Simulation summary

Crystal; Space group; Case; Functional; Remark; Result
C2F4; P21/c; -; r2SCAN+rVV10; -; electron effective mass 1.60 electron masses
β-LiUO2(AsO4); P-1; -; r²SCAN; -; "electronic permittivity 3.23; ionic permittivity 4.95; refractive index 1.80; birefringence 0.142; reflectance below the gap 0.081; electronic polarisability 13.3 Å³ per formula unit"
LuSc5Se4S4; P-1; -; r²SCAN; -; density of states within about 0.4 eV of the Fermi level 0.308 states/eV per atom
Y2MoO6; C2/c; (010) surface, ending in 2 O over 2 O, 2 O and Y, from the bulk band edges; HSE; -; surface electron affinity 4.42 eV
RuRhNi2Cu8; I4/mmm; -; GGA-PBEsol; -; calculated band gap 0.00 eV
HoGa3; R-3m; -; r²SCAN; -; "reflectance (450 nm) 69 %; reflectance (550 nm) 70 %; reflectance (633 nm) 72 %; reflectance (650 nm) 72 %"
Na2Li2SnO4; C2/m; -; GGA-PBEsol; -; electron effective mass 0.38 electron masses
Ca3Si2As4; P2_1/c; (10-1) facet, Si termination above SiAs; r²SCAN; -; outer atoms move out from slab middle (Si) -0.92 Å
TaNiPd; Cmcm; -; r²SCAN; -; "absorption of a small sphere in water (400 to 700 nm) 11 μm²/μm³; absorption of a small sphere in water (700 to 1350 nm) 5.1 μm²/μm³"
CuPt2S4; P2/m; -; r²SCAN; -; "rms displacement along one axis (S, 0 K) 4.5 pm; rms displacement along one axis (S, 300 K) 7.4 pm; rms displacement along one axis (Cu, 0 K) 5.0 pm; rms displacement along one axis (Cu, 300 K) 10.9 pm; rms displacement along one axis (Pt, 0 K) 2.8 pm; rms displacement along one axis (Pt, 300 K) 6.4 pm"
LaGaAl2; Amm2; -; r²SCAN; -; "interband ε2 (3 eV) 14; interband ε2 (5 eV) 9.9"
SrMg2Ag4Al; R-3m; -; r²SCAN; -; formation energy -0.15 eV per atom
BaTi2F10; C2/c; at 300 K; r²SCAN; -; "frequency below which heat is carried in 100 nm grains (50%) 49 cm-1; frequency below which heat is carried in 100 nm grains (90%) 453 cm-1"
Ca2RhAg; Fm-3m; -; r²SCAN; -; "mean Bader basin volume (Ca) 13.7 Å³; mean Bader basin volume (Rh) 32.3 Å³; mean Bader basin volume (Ag) 28.1 Å³"
RbK5I6; C2/m; -; r2SCAN+rVV10; -; "energy above hull 1 meV/atom; cohesive energy 2.88 eV/atom; density 3.28 g/cm³; formation energy with spin-orbit coupling -1.681 eV/atom"
Fr2NaInAs2; Ibam; -; r2SCAN+rVV10; -; "electrons per atom (filled shells, In 5s) 1.1; band centre from the valence band top (filled shells, In 5s) -5.33 eV; electrons per atom (filled shells, In 5p) 1.8; electrons per atom (filled shells, As 4s) 1.7; band centre from the valence band top (filled shells, As 4s) -9.53 eV; electrons per atom (filled shells, As 4p) 4.3"
Sr2Ru2CP2; C2/m; -; r²SCAN; -; "elastic constant (C44) 53.2 GPa; elastic constant (C55) 44.5 GPa; elastic constant (C66) 47.3 GPa; elastic constant (C15) 5.2 GPa; elastic constant (C25) 19.8 GPa; elastic constant (C35) -11.9 GPa"
BaLa2CoO5; Immm; -; r2SCAN+U; -; "elastic constant (C44) 31.1 GPa; elastic constant (C55) 68.2 GPa; elastic constant (C66) 29.4 GPa"
rutile SnO2; P42/mnm; Al on Sn's site next to N on O's site; r²SCAN; -; binding energy (positive if they attract) (Al_Sn(-1) + N_O(0) → Al_Sn–N_O(-1)) 0.07 eV
Fe2MoO6; Pm; -; r2SCAN+U; -; volume 13.7 Å³ per atom
Tl2TiW3O12; C2; -; r²SCAN; -; volume 15.2 Å³ per atom
YNi4Sn6; I-42m; -; r²SCAN; -; formation energy -0.24 eV per atom
TaTiVSnS8; P2/m; -; r²SCAN; doubtful: it includes the strain energy of another functional's geometry; formation energy -1.03 eV per atom
CaSn2; P-3m1; +4.5% uniaxial strain along [11-20]; r²SCAN; -; lowest optical phonon at the zone centre (negative if imaginary) 125.2 cm⁻¹
K2MnV2O7; P-42_1m; -; HSE; -; calculated least direct gap 3.29 eV
Ba4ZrV3O12; C2; -; r2SCAN+U; -; "electrons per atom (filled shells, O 2p) 5.0; band centre from the valence band top (filled shells, O 2p) -3.56 eV"
Cs2InH5; P4/mmm; -; vdW-DF3-opt1; -; electron effective mass 0.40 electron masses
SnGeTe2; R-3m; -; HSE; -; "electronic permittivity 53.2; refractive index 7.29; birefringence 0.101; reflectance below the gap 0.576; electronic polarisability 26.1 Å³ per formula unit"
Sr3B2S6; C2/c; Li substituting for Sr, site 4e at 0 0.02 0.25; DD-RSH-CAM; -; "transition level above valence band (+1/-1) 1.11 eV; transition level below conduction band (+1/-1) 3.12 eV"
NiRh2Pt; I-4m2; -; r²SCAN; -; "nearest neighbours (Ni–Pt) 2.67 Å; nearest neighbours (Ni–Rh) 2.67 Å; nearest neighbours (Rh–Rh) 2.67 Å"
SrCrPu2N4; Cmcm; -; r²SCAN; -; calculated band gap with spin-orbit coupling 0.00 eV
Co3Ni; P4/mmm; -; r²SCAN; -; site moments (Ni) 0.77 μB